We ran optB86b-vdW on La10OSe14 (#142) and found that its cell volume is 5296 Å³ and its number of formula units Z is 8.
When V2MoO8 (Cmm2) is calculated with PET-OMAD-S (machine-learned potential), the conventional cell volume is 285.3 Å³ and the number of formula units Z is 2.
When Ba2Cu6P3 (P-6m2) is calculated with r2SCAN+rVV10, the cell volume is 196.9 Å³ and the number of atoms in the cell is 11.
We ran PET-MAD-S 1.6+D3(BJ) (machine-learned potential) on ordered GeTe0.5S0.5Se (#4) and found that its unit cell volume is 340.4 Å³ and its number of atoms in the cell is 12.
We ran r2SCAN meta-GGA on Nb3Ta3C5N (#6) and found that its volume of the unit cell is 143.6 Å³, its number of formula units Z is 1 and its volume per atom is 11.97 Å³.
We ran r2SCAN meta-GGA on MgIn5S8 (F-43m) and found that its unit cell volume is 1300 Å³ and its number of formula units Z is 4.
We ran MACE-MPA-0 (machine-learned potential) on MgMn2Ti (#123) and found that its volume of the unit cell is 59.84 Å³ and its number of atoms in the cell is 4.
We ran GGA-PBEsol on WHf3CN3 (#38) and found that its unit-cell volume is 179.2 Å³ and its number of atoms in the cell is 16.